Computed values

Task: estimate the r2SCAN result for AcHfIrO6 in P312.
Answer: net magnetic moment μ 0.0 μB per atom

Q: What does r2SCAN give for a neutral H interstitial in YScAs2O8 in I-4m2 (36-atom cell)?
A: The displacement d_max of the most displaced host atom is 0.604 Å.

Q: What does PBEsol give for TiMoPtAl in Pmmm?
A: The density of states within about 0.2 eV of the Fermi energy is 0.854 states/eV per atom, the average Fermi velocity is 3.130 10⁵ m/s, the Voigt–Reuss–Hill shear modulus is 77.29 GPa, the VRH-averaged elastic modulus E is 205.6 GPa, the isotropically averaged Drude plasma energy is 4.687 eV and the mean ρ_0 × λ over crystal directions is 8.686 10⁻¹⁶ Ω m².

Q: What does r2SCAN give for Ca2Cu2Al3 in C2/m?
A: The reflectance at a wavelength of 450 nm is 57 %, the reflectance at a wavelength of 550 nm is 56 %, the reflectance at a wavelength of 633 nm is 60 % and the reflectance at a wavelength of 650 nm is 60 %.

Q: What does r²SCAN+U give for NbVO4 in P2/c?
A: The E_hull is 0.0 meV per atom and the density is 5.26 g/cm3.

Task: estimate the r2SCAN result for BaPdWO6(11-22) surface in P312 (terminated by half a plane of O, with O, half a plane of O and BaPdW beneath).
Answer: surface energy γ 0.8 J m⁻²

Task: estimate the r2SCAN result for the VAu2/4H-SiC(000-1) interface.
Answer: interface energy E_int 1.28 J m⁻²

Task: estimate the r²SCAN+rVV10 with HSE06 band edges result for the cubic PbS(110)/tetragonal InGaAs2(100) [zincblende (110)] interface, fit 2.
Answer: hole barrier from PbS into InGaAs2 -0.229 eV and electron barrier from InGaAs2 into PbS -0.344 eV